Calculated properties

Within r²SCAN+U, In2AlVO6 (R3) is found to have an electron density of states mass of 0.49 m_e, an effective density of conduction states at 300 K of 8.7e+18 per cm³, a distance to the next conduction band of its spin of 0.28 eV, a hole mass of 5.6 m_e, a hole density of states mass of 6.4 m_e and an effective density of valence states at 300 K of 4e+20 per cm³. Pb2O3 (Pnma) was studied in r²SCAN, where its electron density of states mass equals 2.6 m_e, its effective density of conduction states at 300 K equals 1.1e+20 per cm³, its distance to the next conduction band equals 0.71 eV, its hole mass equals 1.6 m_e, its hole density of states mass equals 4.0 m_e and its effective density of valence states at 300 K equals 2e+20 per cm³. Within r²SCAN, hexagonal At2 Ba7 H12 (No. 174) is found to have an electron density of states mass of 3.6 m_e, an effective density of conduction states at 300 K of 1.7e+20 per cm³, a distance to the next conduction band of 0.06 eV, a hole mass of 1.6 m_e, a hole density of states mass of 3.4 m_e and an effective density of valence states at 300 K of 1.6e+20 per cm³. monoclinic Cr1 F4 Ga1 (No. 15) was studied in r²SCAN+U, where its electron density of states mass equals 3.6 m_e, its effective density of conduction states at 300 K equals 1.7e+20 per cm³, its distance to the next conduction band of its spin equals 0.40 eV, its hole mass equals 1.8 m_e, its hole density of states mass equals 3.8 m_e and its effective density of valence states at 300 K equals 1.8e+20 per cm³.